First-principles data

| Compound | Space group | Case | Functional | Remark | Result |
|---|---|---|---|---|---|
| WTe$_{2}$ | No. 194 | temperature: 300 | Boltzmann equation in r2SCAN+rVV10 | relaxed again to a volume 12% larger than its try's | average lattice thermal conductivity at 300 K from the Boltzmann transport equation with r2SCAN 18.23 W/(m·K); lattice thermal conductivity along the least conductive direction at 300 K (BTE, r2SCAN) 2.34 W/(m·K); ratio of largest to smallest principal lattice thermal conductivity at 300 K from the phonon Boltzmann equation at the r²SCAN level 11.20; ⟨Γ/ω⟩ (phonon BTE, r2SCAN, 300 K) 0.33 %; relative coherence contribution to the lattice thermal conductivity at 300 K (BTE, r2SCAN) 0.15 % |
| Sc2S3 | Fddd | temperature: 300 | Boltzmann equation in r2SCAN | - | average lattice thermal conductivity at 300 K from the Boltzmann transport equation with r2SCAN 5.32 W/(m·K); lattice thermal conductivity along the least conductive direction at 300 K (BTE, r2SCAN) 5.14 W/(m·K); ratio of largest to smallest principal lattice thermal conductivity at 300 K from the phonon Boltzmann equation at the r²SCAN level 1.07; r2SCAN average phonon linewidth-to-frequency ratio at 300 K 1.2 %; relative coherence contribution to the lattice thermal conductivity at 300 K (BTE, r2SCAN) 7.03 % |
| ZrPdSn | No. 216 | temperature: 300 | Boltzmann equation in r2SCAN+rVV10 | - | average lattice thermal conductivity at 300 K from the Boltzmann transport equation with r2SCAN 15.91 W/(m·K); lattice thermal conductivity along the least conductive direction at 300 K (BTE, r2SCAN) 15.91 W/(m·K); ratio of largest to smallest principal lattice thermal conductivity at 300 K from the phonon Boltzmann equation at the r²SCAN level 1.00; ⟨Γ/ω⟩ (phonon BTE, r2SCAN, 300 K) 0.39 %; relative coherence contribution to the lattice thermal conductivity at 300 K (BTE, r2SCAN) 0.33 % |
| GaAl$_{2}$P$_{3}$ | No. 160 | temperature: 300, grain: 20 | Boltzmann equation in r2SCAN+rVV10 | - | average lattice thermal conductivity at 300 K from the Boltzmann transport equation with r2SCAN 52.80 W/(m·K); lattice thermal conductivity along the least conductive direction at 300 K (BTE, r2SCAN) 37.73 W/(m·K); ratio of largest to smallest principal lattice thermal conductivity at 300 K from the phonon Boltzmann equation at the r²SCAN level 1.60; ⟨Γ/ω⟩ (phonon BTE, r2SCAN, 300 K) 0.46 %; relative coherence contribution to the lattice thermal conductivity at 300 K (BTE, r2SCAN) 0.17 %; average κ$_{lat}$ (r2SCAN+vdW, 300 K, grain size 20 nm) 7.7 W/(m·K) |